First-principles data

Co8RhS8 (Fm-3m); r²SCAN; mean phonon frequency (Co) 242 cm-1; mean phonon frequency (Rh) 170 cm-1; mean phonon frequency (S) 335 cm-1
Mg2Sc3CrS8 (R-3m, No. 166); r²SCAN; mean phonon frequency (Mg) 252 cm-1; mean phonon frequency (Sc) 212 cm-1; mean phonon frequency (Cr) 210 cm-1; mean phonon frequency (S) 245 cm-1
Cu2MgSiSe4 (Pmn21); r²SCAN; mean phonon frequency (Cu) 116 cm-1; mean phonon frequency (Mg) 235 cm-1; mean phonon frequency (Si) 354 cm-1; mean phonon frequency (Se) 156 cm-1
CaLaNS (R3m); r²SCAN; mean phonon frequency (Ca) 185 cm-1; mean phonon frequency (La) 127 cm-1; mean phonon frequency (N) 323 cm-1; mean phonon frequency (S) 225 cm-1
hexagonal Mn3Ga; r²SCAN; mean phonon frequency (Mn) 169 cm-1; mean phonon frequency (Ga) 156 cm-1
ordered In0.75Ga0.25Sb (P-43m, No. 215); r2SCAN+rVV10; mean phonon frequency 124 cm-1; Debye temperature of the mean phonon frequency 238 K; widest phonon gap 0 cm-1; zero point energy 23.1 meV/atom; isochoric specific heat at 298 K 0.213 J/(g K)
ordered Mg0.8Zn0.2Se (R3m, No. 160); r2SCAN+rVV10; mean phonon frequency (Mg) 256 cm-1; mean phonon frequency (Zn) 135 cm-1; mean phonon frequency (Se) 140 cm-1
BaNb2O6 (C2221); r²SCAN; mean phonon frequency (Ba) 87 cm-1; mean phonon frequency (Nb) 247 cm-1; mean phonon frequency (O) 419 cm-1